r²SCAN+U predicts that double perovskite NaHoNiWO$_{6}$ has a net moment without 4f moments of 0.00 μB per formula unit. r²SCAN predicts that the (01-12) facet of Ti$_{5}$Al$_{2}$C$_{3}$ MAX phase (Al termination above C) has a work function of 4.3 eV. r²SCAN+rVV10 predicts that Re(10-10) on an AlSb(110) substrate has a shortest distance across of 2.62 Å and an interface dipole of 0.51 eV. r²SCAN with HSE06 band edges gives a Co dopant on a Zn site in ZnMo$_{2}$O$_{7}$ (P2$_{1}$) (in the growth that favours it most) a formation energy with Fermi level at valence band top (charge +3) of -2.53 eV, a formation energy with Fermi level at valence band top (charge +2) of -2.48 eV, a formation energy with Fermi level at valence band top (charge +1) of -1.80 eV and a formation energy with Fermi level at valence band top (charge -1) of 4.25 eV. revTPSS gives Pt2Be2Zn (P4/mbm) a magnetic moment of 0.0 μB per atom. HSE gives PbHfSe$_{3}$ (Pm-3m) a calculated band gap of 0.7 eV. MACE-MPA-0 (machine-learned potential) predicts that BaCaNi$_{2}$Si$_{2}$ (P4mm) (remark: doubtful: it relaxed to a cell whose proportions differ from the given one's by over 8%) has a shear modulus (Hill average) of 23.61 GPa, a Young's modulus (Hill average) of 57.64 GPa, an elastic constant C11 of 106.3 GPa, an elastic constant C12 of 5.13 GPa, an elastic constant C13 of 21.56 GPa and an elastic constant C33 of 33.95 GPa. HLE17 predicts that SbB$_{3}$P$_{3}$As (Cm) (on the lattice of AlB3P3As) has a density of states within about 0.2 eV of the Fermi level of 0.146 states/eV per atom. r²SCAN gives Heusler Ru$_{2}$TaGa (Fm-3m) an electrons per atom (filled shells, Ru 4d) of 7.4, a band centre from the Fermi level (filled shells, Ru 4d) of -3.34 eV, an electrons per atom (filled shells, Ta 5d) of 3.7, a band centre from the Fermi level (filled shells, Ta 5d) of -3.95 eV, an electrons per atom (filled shells, Ga 4s) of 1.1 and a band centre from the Fermi level (filled shells, Ga 4s) of -8.12 eV. r²SCAN with HSE06 band edges gives S vacancy in AgAlSeS (Cc) an emission width at 300 K (hole capture at charge -1) of 0.34 eV. GGA-PBEsol gives a Pd dopant on a Co site in MnCo$_{2}$CSn (P4/mmm) (1 in 12) (remark: doubtful) a lattice constant a of 3.834 Å, a lattice constant c of 3.818 Å, a mean distance from the doped site to its 2 nearest neighbours of 2.023 Å and a change in volume per atom of 1.985 %. r²SCAN predicts that PrNi2Sb2 (I4/mmm) has a reflectance (450 nm) of 41 %, a reflectance (550 nm) of 48 %, a reflectance (633 nm) of 52 % and a reflectance (650 nm) of 52 %. HSE12s predicts that Nb$_{11}$Ta (Cmmm) has a volume of 18 Å³ per atom. optB88-vdW gives ScPt$_{6}$Cd (P4/mmm) (on the lattice of ScPt6Zn) a density of states within about 0.2 eV of the Fermi level of 0.807 states/eV per atom. r²SCAN gives Nb$_{12}$MoSn$_{3}$ (Pmmm) a permittivity at 633 nm (ε1) of -6.2 and a permittivity at 633 nm (ε2) of 28. r²SCAN predicts that Mg$_{8}$Au$_{2}$Sn (Cm) has a states at Fermi level with spin-orbit coupling of 0.28 per eV per atom.